First-principles data

monoclinic Ca2MnV2O8 (space group #12) by r2SCAN+rVV10 => largest single-site spin moment (m_max) 2.630 μB
R-3m Ba2NF (10-11) covered by R-3 BaSnF6 (01-12) by r2SCAN+rVV10 with HSE06 band edges => valence band offset Ev(BaSnF6) − Ev(Ba2NF) -6.98 eV, conduction band offset Ec(BaSnF6) − Ec(Ba2NF) -1.06 eV